crystal, space group, case, theory, remark, result
CuS2, Pa-3, -, r²SCAN, -, reflectance trough wavelength 610 nm; dip reflectivity R_dip 4 %
AlZnCuMg₃Y₃, "P6̄, hexagonal", -, r²SCAN, -, bulk elastic modulus 61 GPa
Bi₅Se₅S₂, "C2/m, monoclinic", -, r²SCAN, -, magnetic moment 0.00 μ_B/atom
BaCmCl₅, "C2/c, monoclinic", -, r²SCAN+rVV10, -, width of the fully spin-polarized energy window below the VBM 0.22 eV; fully spin-polarised energy range at the bottom of the conduction band 0.77 eV
GaBiF₆, "R3̄, rhombohedral", -, r²SCAN, -, distance between the nearest gallium and fluorine atoms 1.89 Å; distance between the nearest bismuth and fluorine atoms 2.28 Å
SnCu₂BaSeS₃, "P1, triclinic", electrons, HSE06+SOC, -, Seebeck coefficient at 900 K and a carrier concentration of 1e+18 cm⁻³ -516 μV/K; Seebeck coefficient at 900 K and a carrier concentration of 1e+19 cm⁻³ -322 μV/K; Seebeck coefficient at 900 K and a carrier concentration of 1e+20 cm⁻³ -156 μV/K; Seebeck coefficient at 900 K and a carrier concentration of 1e+21 cm⁻³ -64 μV/K
ScV2Ru3, P4/mmm, -, r²SCAN, -, average interband dielectric loss factor ε″ over the 800–2500 nm band 38
hexagonal Laves phase Fe₂Hf, -, -, r²SCAN, -, minimum coincidence cell area on a diamond(001) substrate for lattice mismatch up to 2% 76 Å²; lattice-mismatch strain for the best simple fit to a diamond(001) substrate 16.7 %
TiCu3, Pm-3m, -, LDA, doubtful, Hill-averaged shear modulus G_H 41.34 GPa; Hill Young's modulus E_H 114.6 GPa; single-crystal elastic constant C11 192.9 GPa; single-crystal elastic constant C12 153.8 GPa; single-crystal elastic constant C44 67.88 GPa; Poisson's ratio from the Hill-averaged bulk and shear moduli 0.386
Co₇Zr₄Ge₆, "Im3̄m, cubic", -, vdW-DF2, -, electronic density of states near the Fermi level (within about 0.4 eV) 0.583 states/eV per atom
CrLi₂O₂, "Immm, orthorhombic", -, r²SCAN+U, -, energy above the ground-state hull 57 meV/atom; mass density 3.24 g cm⁻³
Hf₂La₂O₅Se₂, "I4/mmm, tetragonal", at a temperature of 600 K, r²SCAN, -, cubic anharmonicity of the forces at classical thermal amplitudes as a percentage of the harmonic term 22; percentage contribution of four-phonon processes to the scattering of heat-carrying phonons 12; Wigner coherence term as a percentage of total κ_L 8